Q: What does r2SCAN meta-GGA give for HfSiZr [P$\bar{6}$2m]?
A: The ρλ along the worst axis is 65.6 ×10⁻¹⁶ Ω m².

Q: What does r²SCAN+rVV10 give for Bi$_5$LaO$_9$ [Cm]?
A: The bulk modulus B is 56 GPa.

Q: What does r2SCAN meta-GGA give for Bi$_2$INdO$_4$ [P4/mmm]?
A: The phonon free energy F$_{ph}$(50 K) is 43 meV/atom, the phonon free energy F$_{ph}$(100 K) is 40 meV/atom, the phonon free energy F$_{ph}$(200 K) is 22 meV/atom, the phonon free energy F$_{ph}$(298 K) is -4 meV/atom, the phonon free energy F$_{ph}$(600 K) is -126 meV/atom and the phonon free energy F$_{ph}$(1000 K) is -345 meV/atom.

Q: What does r2SCAN meta-GGA give for CdH$_{12}$Hg$_7$ [P$\bar{1}$]?
A: The mercury 5d density of states at the Fermi energy per eV per mercury atom is 0.001, the cadmium 4d density of states at the Fermi energy per eV per cadmium atom is 0.00 and the hydrogen 1s density of states at the Fermi energy per eV per hydrogen atom is 0.003.

Q: What does HSE06 hybrid DFT give for CoSi$_2$(001)/Si(001) interface with 1/2 ML of Co and Bi substituted for Si (impurity sheet density 1.69×10¹⁴ cm⁻²) (remark: an idealized interface; the same calculation in r2SCAN failed its lab check)?
A: The n-type Schottky barrier height is 0.79 eV and the p-type Schottky barrier height is 0.37 eV.

Task: estimate the r²SCAN+rVV10 result for AgCl$_6$KMg [C2].
Answer: electron effective mass m* 4.30 mₑ

Task: estimate the r2SCAN meta-GGA result for CaCu$_2$La$_2$O$_7$ [I4/mmm].
Answer: theoretical bandgap energy 0.22 eV

Task: estimate the r²SCAN, at 300 K with vibrations result for HfTe$_4$ [P4/mcc].
Answer: r2SCAN volume at 300 K including vibrational effects 32.71 A^3/atom

Task: estimate the r2SCAN meta-GGA result for Ba$_5$Ga$_2$Ge [I4/mcm].
Answer: magnetic moment at the Ga site 0.04 μ_B

Q: What does r²SCAN shifted to the HSE06 gap with spin–orbit coupling give for Br$_7$Mg$_2$Rb$_2$Tl [I4/mmm]?
A: The refractive index n (λ → ∞) is 1.84, the ε$_{inf}$ is 3.37, the n at 589 nm is 1.88, the long-wavelength birefringence is 0.002, the refractive-index anisotropy at 589 nm is 0.003 and the reciprocal dispersive power is 26.

Task: estimate the DFT (PBEsol) result for CoGe$_3$Y$_2$ [Cm].
Answer: electronic DOS in a window of about ±0.2 eV centered on the Fermi energy 0.564 states/eV per atom, G$_{VRH}$ 50.66 GPa, Young's modulus (Voigt–Reuss–Hill average) 129.1 GPa, Drude plasma energy ħω_p averaged over directions 2.776 eV, ρ$_{0λ}$ averaged over transport directions 21.60 10⁻¹⁶ Ω m² and Poisson's ratio (Voigt–Reuss–Hill average) 0.274

Task: estimate the r2SCAN meta-GGA result for Zn4AsPN6 [Cm] (+2% biaxial strain in the (010) plane) (remark: without LO-TO splitting).
Answer: maximum zone-center phonon frequency (no LO-TO splitting) 928 cm^-1

Q: What does r²SCAN+rVV10 give for Ag2MnAlTe4 [I-4] (at 300 K)?
A: The median phonon mean free path for heat conduction is 65 nm, the median group speed of heat-conducting phonon modes is 1.4 km s⁻¹ and the τ$_{median}$ of heat-conducting phonons is 37 ps.

Q: What does r²SCAN+rVV10 give for monolayer GaS on Td-WTe2?
A: The work per unit area to rigidly separate the interface is 0.254 J m⁻², the interfacial spacing is 3.268 Å, the WF of the contact is 4.731 eV and the sheet-induced vacuum level shift is -0.018 eV.

Q: What does r2SCAN meta-GGA give for BeMg$_7$O$_{40}$Si$_{16}$ [P2] (remark: without LO-TO splitting)?
A: The maximum zone-center phonon frequency (no LO-TO splitting) is 1223 cm^-1.

Task: estimate the r²SCAN with HSE06 band edges result for a chromium substitutional on magnesium in Mg$_4$N$_4$Ti [P$\bar{1}$] (2i position, fractional coordinates 0.25, 0.74, 0.5).
Answer: transition level ε(+3/+2) measured from the VBM 0.21 eV, transition level ε(+3/+2) measured down from the CBM 2.57 eV, transition level ε(+2/+1) measured from the VBM 1.39 eV, transition level ε(+2/+1) measured down from the CBM 1.39 eV, transition level ε(+1/0) measured from the VBM 2.32 eV and transition level ε(+1/0) measured down from the CBM 0.46 eV

Task: estimate the r2SCAN meta-GGA result for Ni$_2$PtSr [R$\bar{3}$m] (remark: metallic, and in good metals electrons carry most of the heat).
Answer: bulk modulus divided by modulus of rigidity 2.54, longitudinal elastic wave velocity (v$_l$) 4.06 km s⁻¹, v$_t$ 2.06 km s⁻¹, v$_m$ 2.31 km s⁻¹, Debye temperature (Θ$_D$) 256 K and minimum lattice thermal conductivity κ$_{min}$ 0.63 W/m·K

Task: estimate the r2SCAN meta-GGA result for AlGa$_8$Zn$_5$ [I$\bar{4}$].
Answer: optical reflectivity R at 450 nm 83 %, optical reflectivity R at 550 nm 82 %, optical reflectivity R at 633 nm 81 % and optical reflectivity R at 650 nm 81 %

Q: What does r²SCAN with HSE06 band edges give for an Os/InGaAs$_2$(110) Schottky junction (remark: this method failed a lab check: a barrier's change between two contacts on one III–V crystal; this method failed a lab check: a barrier's change between two nitrides or other such compounds on Si or Ge)?
A: The n-type Schottky barrier is -0.57 eV and the p-type Schottky barrier is 1.09 eV.

Q: What does r2SCAN meta-GGA give for BKNa$_2$O$_3$ [Pmmn]?
A: The elastic stiffness C44 is 13.4 GPa, the elastic stiffness C55 is 15.3 GPa and the elastic stiffness C66 is 7.6 GPa.

Q: What does r²SCAN+U give for quadruple perovskite CaCu$_3$Mn$_4$O$_{12}$ [Im$\bar{3}$]?
A: The average on-site force constant of Ca is 119 N/m, the average on-site force constant of Cu is 231 N/m, the average on-site force constant of Mn is 384 N/m and the average on-site force constant of O is 221 N/m.

Task: estimate the r²SCAN+rVV10 result for C$_{10}$H$_4$Br$_4$N$_2$ [P$\bar{1}$].
Answer: elastic stiffness C45 -0.1 GPa, elastic stiffness C46 0.6 GPa and elastic stiffness C56 -2.0 GPa

Q: What does r2SCAN meta-GGA give for Ir$_5$Si$_4$ [P2$_1$/m]?
A: The atomic volume is 14.0 A^3/atom.

Task: estimate the r²SCAN+U result for CoFeO$_{12}$V$_4$ [P1].
Answer: magnetic moment at the Co site 2.59 μ_B and magnetic moment at the Fe site 3.43 μ_B

Q: What does r²SCAN+U give for Br$_4$FeLi$_2$ [Cmmm]?
A: The hydrostatic pressure coefficient of the energy gap is -14.1 meV/GPa, the theoretical volumetric deformation potential of the energy gap is 0.31 eV, the theoretical V(∂E$_g$^dir/∂V) is 0.40 eV, the log-log slope of magnetic moment versus volume is 0.01 and the hydrostatic bulk modulus is 22.1 GPa.

Task: estimate the HSE12s result for FeMg$_2$Pt$_3$ [P4/mmm].
Answer: net magnetization 0.73 Bohr magnetons per atom

Q: What does r2SCAN meta-GGA give for MoPt2Ag [P4/mmm]?
A: The 4d orbital population per Mo atom (occupied states) is 5.1, the E$_F$-referenced center of mass of the occupied Mo 4d partial DOS is -3.13 eV, the 5d orbital population per Pt atom (occupied states) is 8.9, the E$_F$-referenced center of mass of the occupied Pt 5d partial DOS is -3.70 eV, the 4d orbital population per Ag atom (occupied states) is 9.8 and the E$_F$-referenced center of mass of the occupied Ag 4d partial DOS is -4.41 eV.

Task: estimate the HSE06 with spin–orbit coupling result for electrons in Ba6SnNb4O18 [R-3m].
Answer: thermopower S with 1e+18 carriers/cm³ at 300 K -729 uV/K, thermopower S with 1e+19 carriers/cm³ at 300 K -532 uV/K, thermopower S with 1e+20 carriers/cm³ at 300 K -340 uV/K and thermopower S with 1e+21 carriers/cm³ at 300 K -160 uV/K

Task: estimate the r2SCAN meta-GGA result for a Gd$_3$Si$_5$/InAs(110) Schottky junction.
Answer: energy per unit interface area -0.238 J m⁻²

Q: What does SCAN+rVV10 give for Cs$_3$RbS$_2$ [P$\bar{4}$m2]?
A: The harmonic mean of the directional hole effective masses is 2.145 mₑ.

Q: What does r2SCAN meta-GGA give for In$_2$Li$_2$Mg$_2$NiRh [P$\bar{4}$m2]?
A: The ρλ along the worst axis is 11.8 ×10⁻¹⁶ Ω m².

Task: estimate the r²SCAN+rVV10 result for IScSe [Pmmn].
Answer: average Bader charge of Sc 1.80 e, average Bader charge of Se -1.21 e and average Bader charge of I -0.60 e